DFT results

At the DFT (r2SCAN) level, Au1 Br3 Ce4 N4 [Amm2, orthorhombic] shows an energy above hull of 55 meV/atom, a cohesive energy of 5.27 eV/atom, a density of 7.21 g/cm³ and a formation energy with spin-orbit coupling of -1.727 eV/atom.
According to DFT (r2SCAN), Ca4Ni4Ga [C2/m] has a lattice constant a of 10.52 Å, a lattice constant b of 4.109 Å, a lattice constant c of 8.854 Å, a density of 4.245 g/cm³, a mean distance to the nearest neighbour of 2.586 Å and a β of the conventional cell of 108.1 °.
According to DFT (r2SCAN), HfPdCuZn [F-43m] has an interband ε2 (3 eV) of 10 and an interband ε2 (5 eV) of 11.
According to DFT (r2SCAN), ordered GaSb0.5As0.5 [I-42d, tetragonal] has a mean static permittivity of 15.1, a mean polar phonon of 32 meV and a mean phonon of 20 meV.
According to DFT (PBEsol), a Sn_Si center in O8 Si2 Sr3 V1 [P-3m1, trigonal] (sublattice concentration 1/6) (remark: doubtful) has a theoretical widest gap near the Fermi level of 0.720 eV.
According to r2SCAN+rVV10, TlY2CuTe4 [Cmcm] has a nearest neighbours (Cu–Te) of 2.62 Å, a nearest neighbours (Y–Te) of 3.02 Å and a nearest neighbours (Tl–Te) of 3.36 Å.
According to hybrid DFT (HSE06), a V_Ge× center (next to 3 Ni and 6 Ta) in Ge1 Ni1 Ta1 [P-62m, hexagonal] (pure-element reservoirs, 27-atom supercell) (remark: doubtful: it includes the strain energy of another functional's geometry) has a formation energy of 2.54 eV.
At the DFT (r2SCAN) level, wurtzite ZnSe shows a Frohlich binding (hole) of 28 meV and a Frohlich binding (electron) of 12 meV.
At the DFT (r2SCAN) level, Sr2Al6O11 [Pnnm] shows a bulk over shear modulus of 1.74, a longitudinal sound speed of 7.58 km/s, a transverse sound speed of 4.33 km/s, a mean sound speed of 4.81 km/s, a Debye temperature of 628 K and a minimum lattice thermal conductivity of 1.7 W/(m K).
According to DFT (r2SCAN), Al3 Au1 Sr2 [Fmmm, orthorhombic] has a plasma frequency of 3.68 eV, a rms Fermi velocity of 5.14 ×10⁵ m/s, a resistivity times mean free path of 20.6 ×10⁻¹⁶ Ω m², a lowest plasma frequency of 2.90 eV, a highest plasma frequency of 4.12 eV and a resistivity times mean free path along best axis of 17.8 ×10⁻¹⁶ Ω m².
According to r2SCAN+U, F11 Np2 Sn1 [Ibam, orthorhombic] has a field gradient Vzz (Sn) of 5.65 ×10²¹ V/m² and a field gradient's asymmetry (Sn) of 0.02.
According to r2SCAN+rVV10, Cu2MoSe4 [P-42m] has a distance to the next valence band of 0.00 eV.